Computed values

compound, symmetry, case, method, remark, result
VPd3, Fmmm, -1% biaxial strain in the (001) plane, DFT (PBEsol), -, lattice constant a 5.338 Å; lattice constant b 5.345 Å; lattice constant c 7.811 Å; density 11.03 g/cm³; mean distance to the nearest neighbour 2.669 Å; shortest distance from V to its first shell of neighbours 2.669 Å
orthorhombic Pb2HgF6 (lead mercury fluoride), Cmce, (021) face, DFT (r2SCAN), -, surface energy 0.3 J/m2
tetragonal Mn2Co2RhPtAl2, P-4m2, -, DFT (r2SCAN), -, bulk modulus 182 GPa
trigonal KFeRhCl6 (potassium iron rhodium chloride), P312, -, r²SCAN+U+rVV10, -, energy above hull 32 meV/atom; density 2.94 g/cm³
FeInAlF6, C2, -, r²SCAN+U, -, bulk over shear modulus 4.13; longitudinal sound speed 3.90 km/s; transverse sound speed 1.67 km/s; mean sound speed 1.89 km/s; Debye temperature 224 K; minimum lattice thermal conductivity 0.64 W/(m K)
monoclinic KReF5 (potassium rhenium fluoride), C2/c, -, DFT (r2SCAN), -, electron mass (along c) 0.57 m_e
melilite-type Ba2CoSi2O7, -, at 600 kelvin, r²SCAN+U, -, cubic forces at classical thermal displacements percent of harmonic 21; four phonon percent of heat carrying phonons scattering 14; tunnelling percent of conductivity 25
orthorhombic MgCrVO4 (magnesium chromium vanadium oxide), Imma, -, hybrid DFT (HSE06), -, theoretical band gap 2.7 eV
tetragonal ordered Mg0.2Zn0.8Se, I-4, -, PET-OMAD-S (machine-learned potential), without LO-TO splitting, highest zone-center phonon 285 cm-1
Ca3BeON2, P4/mmm, -, DFT (r2SCAN), -, formation energy -1.7 eV/atom
tetragonal LaOF(100) on top of monoclinic TaON(111), -, -, r²SCAN+rVV10, -, work of separation 1.10 J/m²; shortest distance across 1.97 Å; interface dipole -2.66 eV
AgB2S4O16, P-1, -, DFT (r2SCAN), -, highest phonon frequency 1404 cm-1; highest longitudinal phonon frequency at gamma 1403 cm-1; mean phonon frequency 572 cm-1; Debye temperature of the mean phonon frequency 1097 K; widest phonon gap 138 cm-1; zero point energy 106.4 meV/atom